DFT results

| compound | symmetry | theory | calculated density [g/cm^3] | cohesive energy Ec [eV atom⁻¹] | total DOS at the Fermi energy [per eV per atom] |
|---|---|---|---|---|---|
| RaAcTl2 | Fm-3m | DFT-r2SCAN | 9.32 | 2.67 | 0.92 |